DFT results

* ordered Sc2Al0.5In0.5Si2 (P4/m, no. 83), applied [110]–[001] shear of +4.5%: r2SCAN reflectance (589 nm) 52.11 %, index of refraction n for 589 nm light 3.816, extinction coefficient at 589 nm 2.946, index of refraction n for 193 nm light 1.573, extinction coefficient at 193 nm 2.425